Computed values

Q: What does r2SCAN meta-GGA give for Nb2ZrN3 (space group P4/mmm)?
A: The cell volume V is 134.1 Å³, the number of atoms in the cell is 12 and the volume per atom is 11.18 Å³.

Q: What does r2SCAN meta-GGA give for CrF2 (space group P42/mnm)?
A: The cell volume V is 82.98 Å³ and the number of atoms in the cell is 6.

Task: estimate the r2SCAN meta-GGA result for La8Ir24Ga15As (space group Cmm2).
Answer: cell volume V (96 atoms) 1695 Å³

Q: What does r2SCAN meta-GGA give for InPt2Ba2 (space group C2/c)?
A: The cell volume V (20 atoms) is 552.4 Å³.

Q: What does DFT (PBEsol) give for Cu2GeTe3 (space group Cc)?
A: The cell volume V is 628.3 Å³ and the number of atoms in the cell is 24.

Task: estimate the PET-OMat-S (machine-learned potential) result for In2NiZr6 (space group P-62m).
Answer: cell volume V 194.2 Å³ and number of atoms in the cell 9

Q: What does r2SCAN+D3(BJ) give for Zn2Pd3Ti (space group P4/mmm)?
A: The cell volume V is 84.87 Å³ and the number of atoms in the cell is 6.

Task: estimate the r2SCAN meta-GGA result for Ru2ThSi2 (space group I4/mmm).
Answer: cell volume V (10 atoms) 172.6 Å³

Q: What does AM05 give for Sn2GeSiO8 (space group Cmm2)?
A: The cell volume V (24 atoms) is 254.3 Å³.

Q: What does PET-OMat-S+D3(BJ) (machine-learned potential) give for La2S3 (space group C2/c)?
A: The cell volume V is 604.9 Å³, the number of atoms in the cell is 20 and the volume per atom is 30.25 Å³.

Task: estimate the r2SCAN meta-GGA result for Zr5Sb3O (space group Pnma).
Answer: cell volume V (36 atoms) 773.3 Å³ and volume per atom 21.48 Å³

Task: estimate the revTPSS result for Cu3Sb (space group Pm-3m).
Answer: cell volume V 56.25 Å³ and number of atoms in the cell 4

Q: What does DFT (PBE) give for Fe8CN (space group Fm-3m)?
A: The cell volume V is 434.9 Å³ and the number of atoms in the cell is 40.

Task: estimate the DFT (PBEsol) result for CoPdTi4 (space group P2/m) (remark: doubtful: it relaxed to a cell whose proportions differ from the given one's by over 8%).
Answer: cell volume V (Z = 1) 88.04 Å³ and volume per atom 14.67 Å³

Task: estimate the r2SCAN meta-GGA result for Nb6SnS8 (space group P-3).
Answer: cell volume V 272.2 Å³ and number of formula units Z 1

Task: estimate the r2SCAN+rVV10 result for Co2O(PO4) (space group C2/c).
Answer: cell volume V 339.5 Å³ and number of formula units Z 4

Q: What does DFT (PBEsol) give for Al3RuLa (space group Pm-3m)?
A: The cell volume V is 102.8 Å³ and the number of atoms in the cell is 5.

Q: What does r2SCAN+rVV10 give for galenobismutite (Bi2PbS4)?
A: The cell volume V (28 atoms) is 700.3 Å³ and the volume per atom is 25.01 Å³.

Task: estimate the DFT (PBEsol) result for Ti3W6Al2Ta (space group Imm2).
Answer: cell volume V 377.1 Å³ and number of atoms in the cell 24

Task: estimate the r2SCAN meta-GGA result for AuInGeSe2S2 (space group C2).
Answer: cell volume V (14 atoms) 345.2 Å³

Task: estimate the PET-OMat-S+D3(BJ) (machine-learned potential) result for Mg2SrP2 (space group P-3m1).
Answer: cell volume V 112.4 Å³, number of atoms in the cell 5 and volume per atom 22.48 Å³

Q: What does DFT (PBEsol) give for CoNiAl (space group P3m1)?
A: The cell volume V is 34.22 Å³, the number of formula units Z is 1 and the volume per atom is 11.41 Å³.

Task: estimate the r2SCAN+U+rVV10 result for Mn2F5 (space group C2/c).
Answer: cell volume V 367.1 Å³ and number of formula units Z 4

Task: estimate the HSE06 hybrid DFT result for TaCs3O4 (space group Pnma).
Answer: cell volume V (32 atoms) 821.1 Å³

Task: estimate the DFT (PBE) result for NbTi2N3 (space group C2/m).
Answer: cell volume V (Z = 2) 119.9 Å³

Task: estimate the DFT (PBE) result for PbSnSe2 (space group R-3m).
Answer: cell volume V (hexagonal axes) 345.5 Å³ and number of atoms in the cell 12

Q: What does DFT (PBEsol) give for Mo2W2C3 (space group P63/mmc)?
A: The cell volume V is 155.7 Å³, the number of atoms in the cell is 14 and the volume per atom is 11.12 Å³.

Q: What does r2SCAN+U+rVV10 give for CoO (space group P63/mmc)?
A: The cell volume V (12 atoms) is 115.3 Å³.

Q: What does DFT (PBEsol) give for Sn4Cu2NbZr (space group Cm)?
A: The cell volume V is 905.8 Å³ and the number of atoms in the cell is 48.

Task: estimate the r2SCAN meta-GGA result for Sn2PbBaO6 (space group P4/mmm).
Answer: cell volume V 138.7 Å³, number of atoms in the cell 10 and volume per atom 13.87 Å³

Task: estimate the MACE-MPA-0 (machine-learned potential) result for cubic K2TeCl6 (space group Fm-3m).
Answer: cell volume V 1133 Å³, number of atoms in the cell 36 and volume per atom 31.47 Å³

Q: What does r2SCAN meta-GGA give for Cu6Rh (space group Fmmm)?
A: The cell volume V is 336.1 Å³, the number of atoms in the cell is 28 and the volume per atom is 12.00 Å³.